formula, source, Sommerfeld coefficient [mJ/(mol K²)]
"Nb0.062Mo0.251Re0.202Ru0.374Rh0.110 (P63/mmc, hcp)", lab-measured, 4.146